r2SCAN gives molybdenum digermanide (space group Pnma) a cell volume of 188.8 Å³ and a number of atoms in the cell of 12.

r2SCAN gives Sr7ZnAl16Si16O64 (space group P1) a cell volume of 1418 Å³ and a number of formula units Z of 1.

r2SCAN gives La3Pd2Pt7 (space group R-3m) a cell volume (hexagonal axes, Z = 3) of 694.8 Å³.

LDA gives Nb3Mo2 (space group I4/mmm) a cell volume (10 atoms) of 162.2 Å³.

r2SCAN predicts that Zn2TeS (space group P-4m2) has a cell volume of 95.40 Å³ and a number of formula units Z of 1.

r2SCAN+rVV10 gives Zr3BiTe (space group P21/m) a cell volume (10 atoms) of 245.8 Å³ and a volume per atom of 24.58 Å³.

PBEsol predicts that BiSbAs2O8 (space group Pm) has a cell volume of 176.6 Å³ and a number of formula units Z of 1.

r2SCAN predicts that CsRbLa2Th2Ti2O12 (space group P1) has a cell volume of 298.0 Å³ and a number of formula units Z of 1.